Q: What does DFT (PBEsol) give for MgSc₇Rh₂Ag₆ (space group I4mm)?
A: The conventional cell volume is 586.8 Å³, the number of atoms in the cell is 32 and the volume per atom is 18.34 Å³.

Q: What does r²SCAN+U give for Li2FeTiO4 (space group Cm)?
A: The conventional cell volume is 147.5 Å³ and the number of atoms in the cell is 16.

Q: What does r2SCAN meta-GGA give for demicheleite-(I) (bismuth sulfoiodide)?
A: The conventional cell volume (12 atoms) is 393.0 Å³.

Task: estimate the r2SCAN meta-GGA result for Pb₄ZnSSe₄ (space group R3m).
Answer: conventional cell volume (hexagonal axes, Z = 3) 1019 Å³

Task: estimate the r²SCAN+rVV10 result for BeP2O6 (space group I-42m).
Answer: conventional cell volume (36 atoms) 542.2 Å³

Q: What does DFT (PBEsol) give for Ca₂SSe (space group P4/mmm)?
A: The conventional cell volume (4 atoms) is 95.24 Å³.

Task: estimate the DFT (PBEsol) result for TaCo₂Al (space group P4/mmm).
Answer: conventional cell volume 49.89 Å³, number of formula units Z 1 and volume per atom 12.47 Å³

Task: estimate the r2SCAN meta-GGA result for Nb₂AsP (space group Pc).
Answer: conventional cell volume 134.0 Å³ and number of formula units Z 2

Q: What does DFT (PBEsol) give for Hf3Zr3N (space group R3)?
A: The conventional cell volume (hexagonal axes, 21 atoms) is 407.8 Å³ and the volume per atom is 19.42 Å³.

Task: estimate the PET-OMAD-S (machine-learned potential) result for Ca₂AuAg (space group P4/mmm).
Answer: conventional cell volume (4 atoms) 93.36 Å³

Q: What does HSE06 hybrid DFT give for AgSiBO₄ (space group R3c)?
A: The conventional cell volume (hexagonal axes, Z = 18) is 1589 Å³.

Task: estimate the r²SCAN+rVV10 result for Ta₂V₄FeIr (space group Pm).
Answer: conventional cell volume (8 atoms) 112.6 Å³